Computed values

| crystal | symmetry | method | result |
|---|---|---|---|
| hexagonal scandium aluminum carbide (ScAl3C3) | P6_3/mmc, #194 | r2SCAN+rVV10 | cell volume 161.6 Å³; number of formula units Z 2 |
| trigonal Mo2Nb2S7Se | P3m1, #156 | GFN1-xTB (tight binding) | cell volume (12 atoms) 206.5 Å³ |
| orthorhombic titanium vanadium oxide (TiVO4) | Pmn2_1, #31 | DFT (PBEsol) | cell volume 193.0 Å³; number of atoms in the cell 12; volume per atom 16.08 Å³ |
| hexagonal yttrium iridium silicide (Y2Ir3Si) | P6_3/mmc, #194 | DFT (r2SCAN) | cell volume (Z = 2) 207.8 Å³; volume per atom 17.32 Å³ |
| monoclinic AlFe7Mn2Ba2O16 | P2, #3 | r2SCAN+U | cell volume 721.3 Å³; number of formula units Z 2 |
| rhombohedral lead rhenium fluoride (PbReF6) | R-3m, #166 | TM | cell volume (hexagonal axes) 327.9 Å³; number of formula units Z 3 |
| orthorhombic molybdenum beryllium boride (MoBeB) | Cmcm, #63 | DFT (r2SCAN) | cell volume 121.9 Å³; number of atoms in the cell 12 |
| BaAu2Ga2Sn | P-3m1 | DFT (r2SCAN) | cell volume (Z = 1) 143.6 Å³; volume per atom 23.93 Å³ |
| tetragonal silver mercury indium telluride (AgHg2InTe4) | I-42m, #121 | PET-OMAD-S (machine-learned potential) | cell volume 542.4 Å³; number of atoms in the cell 16 |
| hexagonal intermetallic ZrPd2Sn | P6_3/mmc, #194 | optB86b-vdW | cell volume (Z = 2) 147.9 Å³ |
| orthorhombic MgNa6SeS3 | Pmn2_1, #31 | DFT (r2SCAN) | cell volume 525.6 Å³; number of atoms in the cell 22 |
| cubic tin phosphide (Sn3P4) | P-43m, #215 | r2SCAN+D3(BJ) | cell volume 173.5 Å³; number of formula units Z 1 |